With r2SCAN, we obtain for ScAgCs2Br6 [No. 225] a maximum eigenvalue of the hole effective-mass tensor of 0.88 mₑ, a separation ΔE between the top valence band and the next lower band at the hole band edge of 0.00 eV, a minimum splitting between the top two valence bands near the VBM of 0.00 eV and a magnitude of the exchange splitting of the valence band edge of 0.00 eV.